Calculated properties

## Sc5Ag4In in P4/mmm
vdW-DF3-opt1 results
formation energy from the elements: -0.4 eV/atom

## Heusler ScCu2Ga in Fm-3m
HSE06 hybrid DFT results
remark: doubtful: it includes the strain energy of another functional's geometry
formation energy from the elements: -0.4 eV/atom

## CoNi14Ru in Amm2
r2SCAN meta-GGA results
formation energy from the elements: 0.0 eV/atom

## HfZrCS in P-3m1
r2SCAN meta-GGA results
formation energy from the elements: -1.5 eV/atom

## SrBi6V4O20 in P-1
HSE06 hybrid DFT results
formation energy from the elements: -2.0 eV/atom

## Mg2SbN in R-3m
r²SCAN+SOC results
formation energy from the elements: -0.7 eV/atom

## KN2 in C2/m
r2SCAN meta-GGA results
formation energy from the elements: -0.2 eV/atom

## HfPtNiZn in F-43m
DFT (PBEsol) results
formation energy from the elements: -0.6 eV/atom

## Ti2C in R-3m
r2SCAN meta-GGA results
formation energy from the elements: -0.7 eV/atom

## K2AgU2Se6 in C2/m
r²SCAN+rVV10 results
formation energy from the elements: -1.3 eV/atom

## NaGa4I5 in I4/m
r²SCAN+rVV10 results
formation energy from the elements: -0.5 eV/atom

## Ga35AlN36 in P3m1
r²SCANh results
formation energy from the elements: -0.7 eV/atom